Computed values

With r²SCAN+rVV10, we obtain for orthorhombic B1 H4 N1 in Amm2 a unit cell volume of 96.24 Å³ and a number of formula units Z of 2.
With HSE06, we obtain for Ga4Al2O9 in C2/m a conventional cell volume (60 atoms) of 608.4 Å³.
Calculations on tetragonal Au1 Ba8 Bi5 in I$\bar{4}$ with r²SCAN+rVV10 yield a conventional cell volume of 1170 Å³ and a number of formula units Z of 2.
Calculations on hexagonal Cu1 Na1 S1 in P6$_{3}$/mmc with HSEsol yield a volume of the conventional unit cell of 104.6 Å³ and a number of atoms in the cell of 6.
Calculations on monoclinic O3 Tl1 V1 in C2/c with r2SCAN yield a unit cell volume of 718.4 Å³ and a number of atoms in the cell of 40.
With LDA, we obtain for orthorhombic Ag3 In1 in Pmm2 a volume of the unit cell (Z = 1) of 69.63 Å³ and a volume per atom of 17.41 Å³.
Calculations on Sc3TaN4 in Cmmm with OFR2 yield a unit cell volume (Z = 2) of 175.2 Å³.
With PBE, we obtain for KYPt2As2 in Pmm2 a volume of the unit cell (6 atoms) of 134.8 Å³.